Computed values

GaNi2Pd (P4/mmm), (110) in-plane biaxial strain of -0.8% by DFT (PBEsol) → minimum optical phonon frequency ω_min at the Γ point (imaginary modes negative) 130.5 1/cm
beta-BeO, (001) in-plane biaxial strain of -1% by PET-OMAD-S+D3(BJ) (machine-learned potential) → minimum optical phonon frequency ω_min at the Γ point (imaginary modes negative) 143.5 1/cm
Zn2Cu2LaMg (P-3m1) by SevenNet-0 (machine-learned potential) → minimum optical phonon frequency ω_min at the Γ point (imaginary modes negative) 69.86 1/cm
Pb4CGe3 (P-4m2), +3% biaxial strain in the (001) plane by DFT (PBEsol) → minimum optical phonon frequency ω_min at the Γ point (imaginary modes negative) 25.10 1/cm
ThNa2Rb2O4 (C2/m) by r2SCAN+D4 → minimum optical phonon frequency ω_min at the Γ point (imaginary modes negative) 66.29 1/cm, average high-frequency dielectric constant 3.017, directionally averaged long-wavelength refractive index 1.737
AgAu6 (P4/mmm) by HSE06 hybrid DFT → minimum optical phonon frequency ω_min at the Γ point (imaginary modes negative) 49.48 1/cm
SnCuTa (P63/mmc) by HSE06 hybrid DFT → minimum optical phonon frequency ω_min at the Γ point (imaginary modes negative) 69.17 1/cm
In3BAsSb3 (Pm) by DFT (PBEsol) → minimum optical phonon frequency ω_min at the Γ point (imaginary modes negative) 16.10 1/cm
Nb6Mn4CoPd (I4/mmm) by PET-OMat-S (machine-learned potential) → minimum optical phonon frequency ω_min at the Γ point (imaginary modes negative) 68.15 1/cm
AuCaAs (P-6m2), +4.5% [1-100] uniaxial strain by HSE06 hybrid DFT → minimum optical phonon frequency ω_min at the Γ point (imaginary modes negative) 50.76 1/cm
TiNBr (R-3m), -1% [11-20] uniaxial strain by r2SCAN+D3(BJ) → minimum optical phonon frequency ω_min at the Γ point (imaginary modes negative) 83.99 1/cm
Ag5Ni (Cmmm) by PET-OMat-S (machine-learned potential) → minimum optical phonon frequency ω_min at the Γ point (imaginary modes negative) 91.50 1/cm
Mg2SSe (R-3m), (0001) in-plane biaxial strain of -0.5% by DFT (PBEsol) → minimum optical phonon frequency ω_min at the Γ point (imaginary modes negative) 138.2 1/cm, average κL at 300 K 6.106 W/(m·K), lattice thermal conductivity κ⊥ (normal to c) at 300 K 6.055 W/(m·K), lattice thermal conductivity parallel to c (300 K) 6.207 W/(m·K), average κL at 300 K (isotopically pure) 6.296 W/(m·K)
InP3Sb4 (Cm), on the lattice of InB3Sb4 by r2SCAN meta-GGA → minimum optical phonon frequency ω_min at the Γ point (imaginary modes negative) -69.10 1/cm
V5Cr (P4/mmm) by HISS → minimum optical phonon frequency ω_min at the Γ point (imaginary modes negative) -147.0 1/cm
Cu3AsS4 (P-43m), +2% [110] uniaxial strain by PET-OMat-S (machine-learned potential) → minimum optical phonon frequency ω_min at the Γ point (imaginary modes negative) 74.32 1/cm
fluorite-type Sn2Pt, (111) in-plane biaxial strain of +2% by optB88-vdW → minimum optical phonon frequency ω_min at the Γ point (imaginary modes negative) 101.7 1/cm
L10 CoPt (P4/mmm), -1% uniaxial strain along [001] by MEAM (force field) → minimum optical phonon frequency ω_min at the Γ point (imaginary modes negative) 179.8 1/cm
GaInS2 (R3m) by HSE06+D3(BJ) → minimum optical phonon frequency ω_min at the Γ point (imaginary modes negative) 25.82 1/cm
Hg2Cd2SeTe3 (P3m1) by Stillinger-Weber (force field) → minimum optical phonon frequency ω_min at the Γ point (imaginary modes negative) 31.44 1/cm
La3O2S (P-3m1) by DFT (PBEsol) → minimum optical phonon frequency ω_min at the Γ point (imaginary modes negative) 92.91 1/cm, phonon-limited basal-plane resistivity at 300 K 26.90 μΩ cm, c-axis electron-phonon resistivity at 300 K 18.16 μΩ cm, electron-phonon mass enhancement parameter λ 0.386, electron mean free path at 300 K 7.815 nm
InY2CaS (P4/mmm) by HSE06 hybrid DFT → minimum optical phonon frequency ω_min at the Γ point (imaginary modes negative) 45.12 1/cm
A15 Fe (Pm-3n) by HSE06 hybrid DFT → minimum optical phonon frequency ω_min at the Γ point (imaginary modes negative) -81.76 1/cm
AlGa2As3 (P3m1), (0001) in-plane biaxial strain of +1.2% by DFT (PBEsol) → minimum optical phonon frequency ω_min at the Γ point (imaginary modes negative) 37.77 1/cm
Pt3Nb (Pm-3m), (001) in-plane biaxial strain of +0.5% by BEEF-vdW → minimum optical phonon frequency ω_min at the Γ point (imaginary modes negative) 95.19 1/cm
HfSnO3 (R3m) by MACE-MPA-0 (machine-learned potential) → minimum optical phonon frequency ω_min at the Γ point (imaginary modes negative) 111.5 1/cm
PbB2GeO6 (R-3), lattice parameters set to CaB2GeO6 values by DFT (PBEsol) → minimum optical phonon frequency ω_min at the Γ point (imaginary modes negative) 111.1 1/cm
HgMg3Te4 (Pm) by DFT (PBEsol) → minimum optical phonon frequency ω_min at the Γ point (imaginary modes negative) 23.43 1/cm
Ruddlesden-Popper Ba2ZrO4 (I4/mmm), -4.5% biaxial strain in the (001) plane by SevenNet-l3i5+D3(BJ) (machine-learned potential) → minimum optical phonon frequency ω_min at the Γ point (imaginary modes negative) 93.33 1/cm
TiPdNiAu (I-4m2) by r2SCAN meta-GGA → minimum optical phonon frequency ω_min at the Γ point (imaginary modes negative) 145.1 1/cm, phonon-limited basal-plane resistivity at 300 K 12.17 μΩ cm, c-axis electron-phonon resistivity at 300 K 9.428 μΩ cm, electron-phonon mass enhancement parameter λ 0.161, electron mean free path at 300 K 13.79 nm
In3PS3 (Cm), on the lattice of In3AsS3 by PET-OMAD-S (machine-learned potential) → minimum optical phonon frequency ω_min at the Γ point (imaginary modes negative) 26.34 1/cm
CdKSb (P63/mmc) by DFT (PBEsol) → minimum optical phonon frequency ω_min at the Γ point (imaginary modes negative) 21.89 1/cm